DFT results

Compound & Symmetry & System & Method & Result & measured \\
\hline
NaLi$_5$F$_6$ & P$\bar{3}$m1 & - & PBEsol, harmonic & PBEsol first phonon gap edge ratio (upper/lower, 1 if gapless) 1; zero-point vibrational energy calculated with PBEsol 55.1 meV per atom; vibrational entropy at 298 K (PBEsol) 238 J/(mol K); PBEsol harmonic phonon heat capacity C$_V$ at 298 K 251 J/(mol K) & - \\
Pd5Ga3 & Pbam & - & PBEsol, quasi-harmonic to first order, at constant pressure, with the electrons' part, if any & PBEsol specific heat at constant pressure at 300 K 199.2 J/(mol K) & - \\
BiTeO$_3$F & P2$_1$ & - & a learned potential, harmonic, on a structure that the potential relaxed and DFT didn't & upper-to-lower edge frequency ratio of the lowest phonon band gap (machine-learning potential, 1 if no gap) 1.33; zero-point energy from a machine-learned potential 54.6 meV per atom; harmonic lattice entropy at 298 K from ML force field phonons 157.2 J/(mol K) & - \\
wurtzite AlN & P63mc & - & PBEsol & lowest ω$_{opt}$(Γ) (< 0 if imaginary) 235.5 cm^-1; α$_V$/3 (300 K) 2.967 10⁻⁶/K; linear thermal expansivity normal to the c-axis at 300 K 3.173 10⁻⁶/K; linear thermal expansivity along c at 300 K 2.554 10⁻⁶/K; mode-averaged Grüneisen parameter at T = 300 K 0.741; C$_p$ at 300 K 30.60 J/(mol K) & linear thermal expansion coefficient = 4 10⁻⁶/K (298 to 473 K), linear thermal expansion coefficient = 5.3 10⁻⁶/K (hexagonal, in the basal plane), linear thermal expansion coefficient = 4.15 10⁻⁶/K (hexagonal, along c), heat capacity = 29.8 J/(mol K) (wurtzite) \\
TiBeB & Imma & - & PBEsol, harmonic & PBEsol first phonon gap edge ratio (upper/lower, 1 if gapless) 1; zero-point vibrational energy calculated with PBEsol 88.1 meV per atom; vibrational entropy at 298 K (PBEsol) 36.9 J/(mol K) & - \\
SrIrH$_7$ & P2$_1$2$_1$2$_1$ & - & r2SCAN+rVV10, harmonic, at constant volume & molar heat capacity at constant volume at 298 K (harmonic, r²SCAN) 100.8 J/(mol K) & - \\
rock-salt TaC & - & at 2 GPa & PET-OMAD-S (machine-learned potential) & α$_V$/3 (300 K) 6.310 10⁻⁶/K; mode-averaged Grüneisen parameter at T = 300 K 2.139; C$_p$ at 300 K 37.04 J/(mol K); entropy at 298.15 K 46.82 J/(mol K) & TaC (Fm-3m) at ambient pressure: linear thermal expansion coefficient = 6.46 10⁻⁶/K, heat capacity = 36.8 J/(mol K) (298.15 K), standard entropy = 10.1 cal/(mol K) (298 K, S298 - S0, without zero-point entropy) \\
SrCaSeS & P4mm & - & PBEsol, harmonic & PBEsol first phonon gap edge ratio (upper/lower, 1 if gapless) 1; zero-point vibrational energy calculated with PBEsol 28.0 meV per atom; vibrational entropy at 298 K (PBEsol) 140.8 J/(mol K); PBEsol harmonic phonon heat capacity C$_V$ at 298 K 95.2 J/(mol K) & - \\
Cs2RbI3 & P-3m1 & - & PBEsol & ⟨ε$_∞$⟩ 3.450; α$_V$/3 (300 K) 53.45 10⁻⁶/K; mode-averaged Grüneisen parameter at T = 300 K 2.261; C$_p$ at 300 K 165.06 J/(mol K); entropy at 298.15 K 365.64 J/(mol K); zero-frequency electronic refractive index (directional average) 1.857 & - \\
rock-salt TiC & - & - & PET-OMAD-S (machine-learned potential) & α$_V$/3 (300 K) 4.198 10⁻⁶/K; mode-averaged Grüneisen parameter at T = 300 K 1.193; C$_p$ at 300 K 34.98 J/(mol K); entropy at 298.15 K 25.92 J/(mol K) & linear thermal expansion coefficient = 7.4 10⁻⁶/K (fcc), heat capacity = 8.04 cal/(mol K) (293 K), standard entropy = 24.23 J/(mol K) (298 K) \\
TaV & Pm$\bar{3}$m & - & PBEsol & α$_V$/3 (300 K) 7.349 10⁻⁶/K; mode-averaged Grüneisen parameter at T = 300 K 1.653; C$_p$ at 300 K 50.18 J/(mol K); entropy at 298.15 K 71.44 J/(mol K) & - \\
ThSbTe & P4/nmm & - & PBEsol, harmonic & vibrational entropy at 298 K (PBEsol) 133.8 J/(mol K); PBEsol frequency of the softest cell-doubling mode (negative values denote imaginary modes) 29 cm^-1; highest Γ-point phonon frequency without LO-TO splitting (PBEsol) 154 cm^-1; ⟨ω$_{ph}$⟩ from PBEsol 102 cm^-1; zero-point vibrational energy calculated with PBEsol 18.9 meV per atom; PBEsol first phonon gap edge ratio (upper/lower, 1 if gapless) 1 & - \\